DFT results

formula & symmetry & method & result \\
\hline
ZnCaSrSi3 & Fmmm & r2SCAN meta-GGA & real part of the dielectric constant at a wavelength of 633 nm 5.6; imaginary part of the dielectric constant at a wavelength of 633 nm 5.7 \\
AlZn11Ca & C2/m & r2SCAN meta-GGA & real part of the dielectric constant at a wavelength of 633 nm -22; imaginary part of the dielectric constant at a wavelength of 633 nm 37 \\
Ba2Pd4GeAs3 & P-4m2 & r2SCAN meta-GGA & real part of the dielectric constant at a wavelength of 633 nm -6.5; imaginary part of the dielectric constant at a wavelength of 633 nm 9.0 \\
Ga5Pd4Ca2 & Fmmm & r2SCAN meta-GGA & real part of the dielectric constant at a wavelength of 633 nm -5.8; imaginary part of the dielectric constant at a wavelength of 633 nm 13 \\
CrCu7 & Fm-3m & r2SCAN meta-GGA & real part of the dielectric constant at a wavelength of 633 nm -14; imaginary part of the dielectric constant at a wavelength of 633 nm 18 \\
Rh5GeSi2 & Pbam & r2SCAN meta-GGA & real part of the dielectric constant at a wavelength of 633 nm 2.0; imaginary part of the dielectric constant at a wavelength of 633 nm 26 \\
Ni2Ti2Zr & P4/mbm & r2SCAN meta-GGA & real part of the dielectric constant at a wavelength of 633 nm -4.1; imaginary part of the dielectric constant at a wavelength of 633 nm 22 \\
InAuTb & P-62m & r2SCAN meta-GGA & real part of the dielectric constant at a wavelength of 633 nm 2.3; imaginary part of the dielectric constant at a wavelength of 633 nm 22 \\
GaRh3Y3 & Cmcm & r2SCAN meta-GGA & real part of the dielectric constant at a wavelength of 633 nm -2.4; imaginary part of the dielectric constant at a wavelength of 633 nm 17 \\
Ni8VB2 & C2/m & r2SCAN meta-GGA & real part of the dielectric constant at a wavelength of 633 nm -8.2; imaginary part of the dielectric constant at a wavelength of 633 nm 32 \\
W2Si & Fddd & r2SCAN meta-GGA & imaginary part of the dielectric constant at a wavelength of 633 nm 23 \\
CaMg8Cu4 & I4/mmm & r2SCAN meta-GGA & real part of the dielectric constant at a wavelength of 633 nm -16; imaginary part of the dielectric constant at a wavelength of 633 nm 10 \\
ScHf3Ti2 & P-62m & r2SCAN meta-GGA & real part of the dielectric constant at a wavelength of 633 nm 3.5; imaginary part of the dielectric constant at a wavelength of 633 nm 23 \\
Al3AuCa3Si2 & P-62m & r2SCAN meta-GGA & real part of the dielectric constant at a wavelength of 633 nm 13; imaginary part of the dielectric constant at a wavelength of 633 nm 28 \\
In2Ni2Mg & P-3m1 & r2SCAN meta-GGA & real part of the dielectric constant at a wavelength of 633 nm 3.0; imaginary part of the dielectric constant at a wavelength of 633 nm 9.5 \\
Ga3Pd5La2 & Ibam & r2SCAN meta-GGA & real part of the dielectric constant at a wavelength of 633 nm -4.3; imaginary part of the dielectric constant at a wavelength of 633 nm 16 \\
Ta6MgC3S6 & C2/m & r2SCAN meta-GGA & real part of the dielectric constant at a wavelength of 633 nm 7.0; imaginary part of the dielectric constant at a wavelength of 633 nm 3.3 \\
Mg5SrGe2 & Immm & r2SCAN meta-GGA & real part of the dielectric constant at a wavelength of 633 nm 8.1; imaginary part of the dielectric constant at a wavelength of 633 nm 24 \\
TaHf2C2 & C2/c & r2SCAN meta-GGA & real part of the dielectric constant at a wavelength of 633 nm 3.7; imaginary part of the dielectric constant at a wavelength of 633 nm 15 \\
Zn2Rh2Ge & P4/mbm & r2SCAN meta-GGA & real part of the dielectric constant at a wavelength of 633 nm 4.7; imaginary part of the dielectric constant at a wavelength of 633 nm 14 \\
cubic Laves phase Co2Ti & - & r2SCAN meta-GGA & real part of the dielectric constant at a wavelength of 633 nm -7.6; imaginary part of the dielectric constant at a wavelength of 633 nm 25 \\
Sn7In2Ba3 & R-3m & r2SCAN meta-GGA & real part of the dielectric constant at a wavelength of 633 nm -14; imaginary part of the dielectric constant at a wavelength of 633 nm 18 \\
ZrZnTe2 & Amm2 & r2SCAN meta-GGA & real part of the dielectric constant at a wavelength of 633 nm 8.5; imaginary part of the dielectric constant at a wavelength of 633 nm 12 \\
Pt2RhHf & P4/mmm & r2SCAN meta-GGA & real part of the dielectric constant at a wavelength of 633 nm 12; imaginary part of the dielectric constant at a wavelength of 633 nm 26 \\